First-principles data

LiGeBiSe3 (P3m1), P3m1 order with 50% unlike pairs | r2SCAN | relative energy vs. the P3m1 ordering with 33% heteroatomic pairs: 0.648 meV/atom